First-principles data

## Ca-Y-Zn compound Ca$_{2}$YZn$_{3}$ (Cmmm)
r2SCAN results
distance to the convex hull: 22 meV per atom
cohesive energy: 2.41 eV/atom
total density of states (TDOS) at E$_{F}$: 0.57 per eV per atom
unenhanced Sommerfeld coefficient γ: 8.04 mJ/(mol K²)
crystal density: 4.27 g/cm^3

## La$_{2}$Pt$_{6}$P$_{3}$ (lanthanum platinum phosphide) (I4$_{1}$/amd)
r2SCAN results
distance to the convex hull: 17 meV per atom
cohesive energy: 5.85 eV/atom
total density of states (TDOS) at E$_{F}$: 0.47 per eV per atom
unenhanced Sommerfeld coefficient γ: 12.3 mJ/(mol K²)
crystal density: 12.77 g/cm^3
formation enthalpy with spin-orbit coupling: -1.078 eV/atom

## Hf-Ti-Pt compound HfTi$_{2}$Pt$_{9}$ (P4/mmm)
r2SCAN results
distance to the convex hull: 9 meV per atom
cohesive energy: 6.56 eV/atom
total density of states (TDOS) at E$_{F}$: 0.15 per eV per atom
unenhanced Sommerfeld coefficient γ: 4.3 mJ/(mol K²)
crystal density: 18.22 g/cm^3
formation enthalpy with spin-orbit coupling: -0.967 eV/atom

## Ba-Pd-Au compound Ba$_{3}$Pd$_{3}$Au$_{2}$ (Cmcm)
r2SCAN results
distance to the convex hull: 68 meV per atom
cohesive energy: 3.80 eV/atom
total density of states (TDOS) at E$_{F}$: 0.43 per eV per atom
unenhanced Sommerfeld coefficient γ: 8.08 mJ/(mol K²)
crystal density: 8.20 g/cm^3
formation enthalpy with spin-orbit coupling: -0.642 eV/atom

## Hf-Co-Sn compound Hf$_{5}$CoSn$_{3}$ (P6$_{3}$/mcm)
r2SCAN results
distance to the convex hull: 18 meV per atom
cohesive energy: 5.56 eV/atom
total density of states (TDOS) at E$_{F}$: 0.67 per eV per atom
unenhanced Sommerfeld coefficient γ: 14.13 mJ/(mol K²)
crystal density: 11.86 g/cm^3
formation enthalpy with spin-orbit coupling: -0.416 eV/atom

## Mg-Hf-Pt compound MgHfPt (Pnma)
r2SCAN results
distance to the convex hull: 0.0 meV per atom
cohesive energy: 5.44 eV/atom
total density of states (TDOS) at E$_{F}$: 0.44 per eV per atom
unenhanced Sommerfeld coefficient γ: 3.12 mJ/(mol K²)
crystal density: 11.71 g/cm^3
formation enthalpy with spin-orbit coupling: -0.853 eV/atom

## Mg$_{4}$SnSb (magnesium tin antimonide) (P4/mmm)
r2SCAN results
distance to the convex hull: 101 meV per atom
cohesive energy: 2.35 eV/atom
total density of states (TDOS) at E$_{F}$: 0.40 per eV per atom
unenhanced Sommerfeld coefficient γ: 5.58 mJ/(mol K²)
crystal density: 3.57 g/cm^3
formation enthalpy with spin-orbit coupling: -0.244 eV/atom

## Ta-Nb-Rh compound TaNb$_{14}$Rh (Cmmm)
r2SCAN results
distance to the convex hull: 18 meV per atom
cohesive energy: 6.54 eV/atom
total density of states (TDOS) at E$_{F}$: 1.14 per eV per atom
unenhanced Sommerfeld coefficient γ: 43.0 mJ/(mol K²)
crystal density: 9.31 g/cm^3
formation enthalpy with spin-orbit coupling: -0.077 eV/atom

## Nb-Mo-Ir-Pt compound NbMoIrPt (Pmmm)
r2SCAN results
distance to the convex hull: 15 meV per atom
cohesive energy: 6.74 eV/atom
total density of states (TDOS) at E$_{F}$: 0.47 per eV per atom
unenhanced Sommerfeld coefficient γ: 4.48 mJ/(mol K²)
crystal density: 15.52 g/cm^3
formation enthalpy with spin-orbit coupling: -0.522 eV/atom

## Sc-Rh-Au compound Sc$_{5}$Rh$_{6}$Au (Immm)
r2SCAN results
distance to the convex hull: 0.0 meV per atom
cohesive energy: 5.63 eV/atom
total density of states (TDOS) at E$_{F}$: 0.33 per eV per atom
unenhanced Sommerfeld coefficient γ: 9.2 mJ/(mol K²)
crystal density: 8.87 g/cm^3
formation enthalpy with spin-orbit coupling: -0.949 eV/atom

## Fe-Pt compound FePt$_{5}$ (C2/m)
r2SCAN results
distance to the convex hull: 39 meV per atom
cohesive energy: 5.70 eV/atom
total density of states (TDOS) at E$_{F}$: 0.75 per eV per atom
unenhanced Sommerfeld coefficient γ: 10.56 mJ/(mol K²)
crystal density: 19.13 g/cm^3
formation enthalpy with spin-orbit coupling: -0.172 eV/atom

## Ag-Zn-Ga compound AgZn$_{2}$Ga$_{4}$ (P1)
r2SCAN results
distance to the convex hull: 104 meV per atom
cohesive energy: 2.37 eV/atom
total density of states (TDOS) at E$_{F}$: 0.30 per eV per atom
unenhanced Sommerfeld coefficient γ: 4.90 mJ/(mol K²)
crystal density: 7.01 g/cm^3